Co₃F₈Rb₂ [No. 12] by HSE06 hybrid DFT → calculated band gap 4.78 eV
GeNi₅Si [No. 123] by BLYP → calculated band gap 0.00 eV
SrNi2Ga2, (001) film, about 9 Å thick (on the ordered crystal's own axes) by HSE06 hybrid DFT → calculated band gap 0.00 eV
Ga₂InP₃ [No. 36] by AK13 → calculated band gap 2.13 eV